Simulation summary

r2SCAN+U predicts that Ce1 Cl6 In2 Rb1 (#146) has an In 5s-band center vs. VBM (occupied states) of -2.46 eV, a 5p orbital population per In atom (occupied states) of 0.7, a 3p orbital population per Cl atom (occupied states) of 5.5 and a Cl 3p-band center vs. VBM (occupied states) of -2.97 eV.

HSEsol gives Ag1 Ga1 Hg2 Te4 (#121) a V/N of 31.8 Å³/atom.

r2SCAN+U+rVV10 gives Ag2 Co1 I4 (#121) an average Bader volume of Ag of 25.1 Å³, an average Bader volume of Co of 15.6 Å³ and an average Bader volume of I of 44.9 Å³.

r2SCAN+rVV10 shifted to the HSE06 gap predicts that C6H6FN (#29) has a lowest photon energy with direct absorption coefficient α_dir ≥ 1 μm⁻¹ of 3.78 eV, a calculated onset energy in excess of the band gap E_g of 0.14 eV, a lowest photon energy with direct absorption coefficient α_dir ≥ 10 μm⁻¹ of 4.19 eV, a coefficient of direct absorption for 589 nm light of 0.00 per μm and an ideal PCE at 0.5 μm absorber thickness (direct transitions only) of 0.4 %.

r2SCAN+U gives Mg2MnWO6 (P21/c) a V/N of 10.7 Å³/atom.

r²SCAN predicts that Fe4 Sb12 Yb1 (#204) has an Yb-site V_zz of 0.00 ×10²¹ V/m², a Fe-site V_zz of 5.36 ×10²¹ V/m², an electric field gradient asymmetry η at the iron nucleus of 0.00, a Sb-site V_zz of -17.8 ×10²¹ V/m², an electric field gradient asymmetry η at the antimony nucleus of 0.41 and an abs(C_Q) for Sb of 233 MHz.

r²SCAN predicts that Ga1 Hf1 Ni2 (#194) has an abs(C_Q) for Hf of 1190 MHz, a highest Hf NQR frequency of 255 MHz, a Ga-site V_zz of 11.3 ×10²¹ V/m², an electric field gradient asymmetry η at the gallium nucleus of 0.00, an abs(C_Q) for Ga of 46.6 MHz and a highest Ga NQR frequency of 23.3 MHz.

r²SCAN gives CaMnSn (P4/nmm) (at 300 K) a phonon frequency at which cumulative κ_lat reaches 50% of the total of 51 cm^-1 and a phonon frequency at which cumulative κ_lat reaches 90% of the total of 144 cm^-1.

r²SCAN gives Ag8 Cd15 Ga8 Pb1 S32 (1-11) (#1) a surface energy σ of 0.39 J/m2.

r²SCAN predicts that K2SnCl4·H2O (#62) has an average Bader volume of K of 21.4 Å³, an average Bader volume of Sn of 24.8 Å³, an average Bader volume of O of 20.1 Å³, an average Bader volume of H of 2.5 Å³ and an average Bader volume of Cl of 33.8 Å³.

r2SCAN+rVV10 with HSE06 band edges predicts that Pd7Se4 (010) deposited on AlP (100) (remark: this method failed a lab check: a barrier's change between two metals on one substrate) has a φ_Bn of 1.18 eV and a φ_Bp of 1.08 eV.

r²SCAN gives MgAuAl2 (Cmcm) an imaginary part of the dielectric constant due to interband transitions at 3 eV of 21 and an imaginary part of the dielectric constant due to interband transitions at 5 eV of 3.4.

r²SCAN gives Pd2 Pt3 Ti4 (#12) a calculated band gap in the presence of spin-orbit coupling of 0.00 eV.

HSE06 gives CaCrMnP2 (I-4m2) (+1.5% biaxial strain in the (100) plane) a mean density of states in a window of roughly ±0.2 eV centred on E_F of 0.336 states/eV per atom, a spin polarization P close to the Fermi level of 19.22 %, a largest on-site spin moment of 3.872 μ_B, a total energy per atom referenced to zero strain of 2.684 meV/atom and a mean in-plane stress (negative in compression) of 1.395 GPa.

r²SCAN predicts that Fe7Al2 (P-3m1) has an orbital-resolved DOS at E_F for Fe 3d (eV⁻¹ per Fe atom) of 0.56 and an orbital-resolved DOS at E_F for Al 3p (eV⁻¹ per Al atom) of 0.22.

r2SCAN+U gives Cu2 Mn3 Ni1 O8 (#166) a bulk modulus B_0 of 172 GPa.

r²SCAN predicts that delta-AuSn (#194) has a g(E_F) of 0.32 per eV per atom.

r²SCAN gives Nb8 Pd1 Sb4 Si2 (#121) a first-neighbor distance r(Si–Si) of 2.49 Å, a shortest Nb–Si bond length of 2.62 Å and a shortest Pd–Sb bond length of 2.64 Å.

r2SCAN+rVV10 gives Tl2UCl5F (Cm) a magnetization M of 0.22 μB per atom.

r2SCAN+rVV10 predicts that Ca1 I1 P1 Sr1 (#160) has a V/N of 31.6 Å³/atom.

r²SCAN gives Fe1 Ge1 Yb1 (#12) a Fe-site V_zz of 4.54 ×10²¹ V/m², an electric field gradient asymmetry η at the iron nucleus of 0.66, a Ge-site V_zz of 9.54 ×10²¹ V/m², an electric field gradient asymmetry η at the germanium nucleus of 0.17, an abs(C_Q) for Ge of 45.2 MHz and a highest Ge NQR frequency of 7.51 MHz.

r2SCAN+SOC predicts that electrons in AgCu(BF4)2 (P-3m1) (remark: The undoped crystal's own electrons and holes change the coefficient by 10 μV/K or more up to 10¹⁸ per cm³ at 900 K, and the second set's often at heavier doping and lower temperature too. Those values hang on the gap, and on giving electrons and holes the same relaxation time. r2SCAN usually makes a gap too narrow. HSE06 gives these bands a gap of 3.28 eV) has a Seebeck coefficient α for a doping density of 1e+18/cm³ at 600 K of -535 μV/K, a Seebeck coefficient α for a doping density of 1e+19/cm³ at 600 K of -338 μV/K, a Seebeck coefficient α for a doping density of 1e+20/cm³ at 600 K of -156 μV/K and a Seebeck coefficient α for a doping density of 1e+21/cm³ at 600 K of -42 μV/K.

PET-OMat-S (machine-learned potential) predicts that 2H-AuAlO2 (P63/mmc) has a V/N of 11.4 Å³/atom.

r²SCAN gives Al1 Au2 Ca2 (#12) an orbital-resolved DOS at E_F for Ca 3d (eV⁻¹ per Ca atom) of 0.53, an orbital-resolved DOS at E_F for Au 5d (eV⁻¹ per Au atom) of 0.087 and an orbital-resolved DOS at E_F for Al 3p (eV⁻¹ per Al atom) of 0.94.